First-principles data

When F-43m GaP(100) on Pbcn Rh2O3(100) is calculated with r²SCAN+rVV10 with HSE06 band edges, the VBM of GaP relative to Rh2O3 is 0.81 eV and the CBM of GaP relative to Rh2O3 is 0.46 eV.